First-principles data

1. orthorhombic SeO$_{2}$ (Cccm): r²SCAN+rVV10 net magnetic moment 0.00 μB per formula unit
2. Mn6WO12 (R-3): HSE06 total spin moment 0.00 μB per formula unit
3. L12 ScPt3 (Pm-3m): PBE total spin moment per formula unit 0.00 μB
4. tetragonal Ni$_{3}$Pt$_{4}$Zn (I4/mmm): r2SCAN total spin moment 3.79 μB/formula unit
5. cubic MnWV$_{4}$ (F-43m): TPSS (remark: another spin order may be lower) net magnetic moment 1.79 μB/formula unit
6. orthorhombic TiWRe (Cmcm): r²SCAN+rVV10 total spin moment 0.00 μB/formula unit
7. rhombohedral YGaO$_{2}$ (R-3m): r²SCAN+rVV10 total spin moment per formula unit 0.00 μB
8. tetragonal TlAg$_{8}$Cu$_{8}$Al$_{15}$S$_{32}$ (P-4): r²SCANh net moment 0.00 μB/formula unit
9. monoclinic SiC$_{4}$N$_{4}$H$_{10}$ (C2/c): r2SCAN net magnetic moment 0.00 μB/formula unit
10. orthorhombic KCoHfF$_{7}$ (Cmcm): r2SCAN (remark: another spin order may be lower) magnetic moment per formula unit 3.0 μB
11. CsNiTaTeSe2 (Cmcm): r²SCAN+rVV10 net magnetic moment 0.00 μB/formula unit
12. SbPSe3 (P3): r2SCAN net magnetic moment 0.00 μB/formula unit
13. WV2S5Te (Cm): HSE06+D3(BJ) (remark: another spin order may be lower) net magnetic moment 1.95 μB per formula unit
14. triclinic La$_{2}$FeSiO$_{6}$ (P-1): PBE+U net magnetisation per formula unit 0.00 μ_B
15. Nb3Si2 (P4/mbm): r²SCAN+rVV10 total magnetic moment 0.00 μB per formula unit
16. trigonal YbMg$_{2}$As$_{2}$ (P-3m1): r2SCAN magnetic moment per formula unit 0.00 μB